According to HSE06, a tin substitutional on aluminum (site 2 of 2) in Al3GaIn4P8 [Cm, no. 8] (1 of 6 replaced) has a substitution energy of 2.51 eV. According to r2SCAN with HSE06 band edges, a europium substitutional on bismuth in Bi4O11V2 [P-1, no. 2] (2i site at (0.25, 0.47, 0.66), under the growth conditions most favorable for the defect) has a formation energy with Fermi level in mid gap of 0.21 eV. At the r2SCAN + spin-orbit coupling level, GeIrS [P2_1/c, no. 14] shows a r2SCAN gap with the coupling of 0.98 eV. According to r2SCAN+rVV10, Br6GeLi2Zn [P1, no. 1] has an electron mass (at 7° from [111]) of 0.42 m_e, an electron mass (at 19° from [01−1]) of 2.1 m_e and an electron mass (at 10° from [10−1]) of 3.6 m_e. At the TASK level, kesterite Cu2ZnSiS4 [I-4] (on the lattice of Cu2ZnGeS4) shows a mean electron mass of 0.29 electron masses. According to r2SCAN, orthorhombic perovskite praseodymium indate (absolute temperature 600 K) has a lattice thermal conductivity of 2.1 W/(m K), an isotopically pure lattice thermal conductivity of 2.1 W/(m K), a lattice thermal conductivity in 100 nm grains of 1.8 W/(m K), a lattice thermal diffusivity of 0.75 mm²/s, an isochoric heat capacity of 2.83 MJ/(m³ K) and a heat capacity weighted anharmonic linewidth percent of frequency of 7.9. At the r2SCAN level, ThCu2P2 [P-3m1] (at 300 K) shows a frequency below which heat is carried in 100 nm grains (50%) of 73 cm-1 and a frequency below which heat is carried in 100 nm grains (90%) of 114 cm-1. At the PET-OMat-S+D3(BJ) (machine-learned potential) level, Cd3PbS4 [Pm, no. 6] shows an energy of formation of -0.59 eV per atom. According to LDA, PtSBr2 [P21/m] (-2% biaxial strain in the (100) plane) (remark: without LO-TO splitting) has a top optical phonon of 395 cm⁻¹. At the r2SCAN + spin-orbit coupling level, AsMgPSr2 [Cmc2_1, no. 36] shows a undoped Seebeck coefficient with scattering by density of states (900 K) of -657 μV/K. At the r2SCAN level, double perovskite CdO6Sr2W [P2_1/c, no. 14] (absolute temperature 300 K) shows a frequency below which heat is carried in 100 nm grains (50%) of 62 cm-1 and a frequency below which heat is carried in 100 nm grains (90%) of 252 cm-1. According to r2SCAN, Cr4MgS8 [R3m, no. 160] has a net moment of 0.77 μB per atom. At the r2SCAN level, Co3HfSc2 [P4/mmm, no. 123] shows a quadrupole coupling size (Hf) of 318 MHz and a highest NQR line (Hf) of 68.1 MHz. According to r2SCAN, IrSiTa [F-43m, no. 216] has a highest phonon frequency of 340 cm-1, a highest longitudinal phonon frequency at gamma of 310 cm-1, a mean phonon frequency of 210 cm-1, a Debye temperature of the mean phonon frequency of 402 K, a widest phonon gap of 59 cm-1 and a zero point energy of 39.0 meV/atom. According to r2SCAN, La2Ru2Cu [C2/c] has an absorption of a small sphere in water (400 to 700 nm) of 11 μm²/μm³ and an absorption of a small sphere in water (700 to 1350 nm) of 3.9 μm²/μm³. According to SCAN+rVV10, Al4GaInN2P4 [Cm, no. 8] (remark: doubtful: it includes the strain energy of another functional's geometry) has an energy of formation of -0.69 eV per atom. According to HSE06 + spin-orbit coupling, conduction electrons in AgTaF6 (silver hexafluorotantalate) [P-31c, no. 163] (remark: The electrons are so heavy that they may hop rather than move in bands, which the calculation assumes) has a Seebeck coefficient at 300 K (doping 1e+18 per cm³) of -738 μV/K, a Seebeck coefficient at 300 K (doping 1e+19 per cm³) of -540 μV/K, a Seebeck coefficient at 300 K (doping 1e+20 per cm³) of -342 μV/K and a Seebeck coefficient at 300 K (doping 1e+21 per cm³) of -148 μV/K. At the r2SCAN level, HfMnRhZr(1 0 1) [P4mm, no. 99] (outermost layer Mn, subsurface Hf and, on the other side, outermost layer Zr, subsurface Rh) shows a mean surface energy of 2.55 J/m² and a mean tensile surface stress averaged over directions of 1.6 N/m. At the r2SCAN level, Ca2Cs3PaTe6 [C2/m, no. 12] shows a r2SCAN gap without the coupling of 1.53 eV. According to r2SCAN, K2LuIO6 [Fm-3m] has an electron density of states mass of 0.42 m_e, an effective density of conduction states at 300 K of 6.7e+18 per cm³, a distance to the next conduction band of 3.76 eV, a hole mass of 2.9 m_e, a hole density of states mass of 9.8 m_e and an effective density of valence states at 300 K of 7.7e+20 per cm³. At the PET-OMat-S (machine-learned potential) level, Co5Pd2Pt3 [P4/mmm, no. 123] shows a bulk modulus of 152 GPa. According to r2SCAN shifted to the HSE06 gap, BaNp2PdS4 [Cmcm, no. 63] has a refractive index at long wavelengths of 2.95, an electronic permittivity of 8.69, a refractive index at 589 nm of 3.08, a birefringence at long wavelengths of 0.200, a birefringence at 589 nm of 0.142 and an onset of direct absorption at 1 per μm of 0.98 eV. At the r2SCAN level, In3ScZr2 [Cmmm, no. 65] shows a resistivity times mean free path along worst axis of 21.7 ×10⁻¹⁶ Ω m² and a spin polarisation of current of -4 %. According to r2SCAN, Ag6KNbNdO12Sc3 [P312, no. 149] has an energy of formation of -2.19 eV per atom. According to HSE06 + spin-orbit coupling, valence-band holes in CdCu2Se4Si [I-42m, no. 121] has a Seebeck coefficient at 300 K (doping 1e+18 per cm³) of 518 μV/K, a Seebeck coefficient at 300 K (doping 1e+19 per cm³) of 324 μV/K, a Seebeck coefficient at 300 K (doping 1e+20 per cm³) of 154 μV/K and a Seebeck coefficient at 300 K (doping 1e+21 per cm³) of 63 μV/K. At the r2SCAN level, Ag7LaZn5 [Imm2, no. 44] shows a plasma frequency of 5.00 eV, a rms Fermi velocity of 6.98 ×10⁵ m/s, a resistivity times mean free path of 14.6 ×10⁻¹⁶ Ω m², a lowest plasma frequency of 4.83 eV, a highest plasma frequency of 5.26 eV and a resistivity times mean free path along best axis of 12.9 ×10⁻¹⁶ Ω m². According to r2SCAN with HSE06 band edges, Co vacancy in CoGeTe [Pbca] has a zero phonon line (electron capture at charge +1) of 0.49 eV, a relaxation energy (electron capture at charge +1) of 0.05 eV, an emission peak if radiative (electron capture at charge +1) of 0.44 eV and an emission width at 300 K (electron capture at charge +1) of 0.11 eV. According to LAK, ScSbSe3 [P21/m] (-0.8% biaxial strain in the (001) plane) has a mean electron mass of 0.75 electron masses. According to r2SCAN, Mg2Ni3Si2 [Pmma, no. 51] has an energy of formation of -0.41 eV per atom. According to HSE06, CsHSi8 [P2/m, no. 10] has a calculated band gap of 1.21 eV. At the r2SCAN level, CaO4 [C2/c, no. 15] (in the BaO4 lattice) shows a mean distance to the nearest neighbour of 1.571 Å and a mean distance from the Ca site to its 14 nearest neighbours of 2.943 Å. At the r2SCAN level, GaHo3O6 [Cmc2_1, no. 36] (remark: 4f levels left out) shows a calculated least direct gap of 4.44 eV.